Simulation summary

AcZnAsO [P4/nmm, #129] by r2SCAN → hull distance 0.0 meV per atom, E$_{coh}$ per atom 4.75 eV atom⁻¹, ρ 7.80 g/cc, formation energy with SOC -2.068 eV atom⁻¹